r²SCAN run on silver(I) orthoborate-II finished: conventional cell volume (hexagonal axes) = 609.4 Å³, number of atoms in the cell = 42
GGA-PBE run on disodium acetylide [No. 142] finished: cell volume V (Z = 16) = 580.5 Å³, volume per atom = 18.14 Å³